Calculated properties

Calculations on NaIF2 [P63/mmc] with TM yield a unit cell volume of 162.8 Å³ and a number of atoms in the cell of 8. With HSE12, we obtain for La2Pd2Zn [C2/m, No. 12] a unit cell volume (10 atoms) of 231.7 Å³. Calculations on BaCa2MgO [P4/mmm, No. 123] with DFT-r2SCAN yield a unit cell volume (5 atoms) of 138.9 Å³ and a volume per atom of 27.78 Å³. Calculations on TlSbTe2 [R-3m, No. 166] with r2SCAN+rVV10 yield a unit cell volume (hexagonal axes, Z = 3) of 399.5 Å³. Calculations on Ca2MgSbBi [Cmc21, No. 36] with DFT-PBEsol yield a unit cell volume (20 atoms) of 588.1 Å³. Calculations on CsFeOSe [Ima2, No. 46] with DFT-r2SCAN yield a unit cell volume (Z = 4) of 395.7 Å³. Calculations on C15 HfZn2 [Fd-3m] with r2SCAN+rVV10 yield a unit cell volume of 382.1 Å³ and a number of formula units Z of 8. Calculations on cubic KCoF3 with DFT-PBEsol yield a unit cell volume of 65.67 Å³ and a number of formula units Z of 1. Calculations on LiAgIn2Se4 [I-4] with HISS yield a unit cell volume of 430.5 Å³ and a number of formula units Z of 2. With DFT-r2SCAN, we obtain for CsCl-type MgLu a unit cell volume (2 atoms) of 51.31 Å³. Calculations on InGaSe3 [R32, No. 155] with DFT-PBEsol yield a unit cell volume (hexagonal axes, 30 atoms) of 701.1 Å³. Calculations on BaSr2B2N4 [I4/mmm, No. 139] with r2SCAN+rVV10 yield a unit cell volume (Z = 2) of 300.6 Å³. Calculations on Cs3K2AuSb2 [R-3m, No. 166] with PET-OMat-S (machine-learned potential) yield a unit cell volume (hexagonal axes, 24 atoms) of 1025 Å³ and a volume per atom of 42.73 Å³. With DFT-r2SCAN, we obtain for MgCo2BiO6 [R3] a unit cell volume (hexagonal axes) of 302.0 Å³ and a number of formula units Z of 3. Calculations on WB4 [P63/mmc, No. 194] with DFT-r2SCAN yield a unit cell volume (Z = 2) of 82.60 Å³. Calculations on LiCaN [Pnma, No. 62] with DFT-PBEsol yield a unit cell volume (Z = 4) of 167.5 Å³.